Computed values

[DFT (r2SCAN)] Eu (europium) (space group Cmme): reflectance (450 nm) = 51 %, reflectance (550 nm) = 59 %, reflectance (633 nm) = 58 %, reflectance (650 nm) = 58 %
[DFT (r2SCAN)] Zr7Bi2 (space group P-62m): reflectance (450 nm) = 48 %, reflectance (550 nm) = 53 %, reflectance (633 nm) = 58 %, reflectance (650 nm) = 58 %
[DFT (r2SCAN)] Zr2TiN2 (space group C2/m): reflectance (450 nm) = 50 %, reflectance (550 nm) = 51 %, reflectance (633 nm) = 52 %, reflectance (650 nm) = 53 %
[DFT (r2SCAN)] Sc3NiPd2Sn3 (space group P-62m): reflectance (450 nm) = 48 %, reflectance (550 nm) = 51 %, reflectance (633 nm) = 50 %, reflectance (650 nm) = 50 %
[DFT (r2SCAN)] Hf3Zn (space group Pm-3m): reflectance (450 nm) = 55 %, reflectance (550 nm) = 64 %, reflectance (633 nm) = 64 %, reflectance (650 nm) = 64 %
[DFT (r2SCAN)] BaNiIrGe2 (space group I-4m2): reflectance (450 nm) = 37 %, reflectance (550 nm) = 45 %, reflectance (633 nm) = 58 %, reflectance (650 nm) = 59 %
[DFT (r2SCAN)] Ti2Zn5Sn (space group Pbam): reflectance (450 nm) = 41 %, reflectance (550 nm) = 49 %, reflectance (633 nm) = 51 %, reflectance (650 nm) = 50 %
[DFT (r2SCAN)] MgZrTi2C (space group P4/mmm): reflectance (450 nm) = 50 %, reflectance (550 nm) = 47 %, reflectance (633 nm) = 52 %, reflectance (650 nm) = 52 %
[DFT (r2SCAN)] Ba3Ag2Ga9 (space group Immm): reflectance (450 nm) = 60 %, reflectance (550 nm) = 61 %, reflectance (633 nm) = 60 %, reflectance (650 nm) = 60 %
[DFT (r2SCAN)] Hf6NiTe2 (space group P-62m): reflectance (450 nm) = 46 %, reflectance (550 nm) = 48 %, reflectance (633 nm) = 53 %, reflectance (650 nm) = 56 %
[DFT (r2SCAN)] Ba2AuAl4Ge3 (space group P-4m2): reflectance (450 nm) = 55 %, reflectance (550 nm) = 56 %, reflectance (633 nm) = 53 %, reflectance (650 nm) = 53 %
[DFT (r2SCAN)] ScGaGe2 (space group I4/mmm): reflectance (450 nm) = 73 %, reflectance (550 nm) = 69 %, reflectance (633 nm) = 69 %, reflectance (650 nm) = 69 %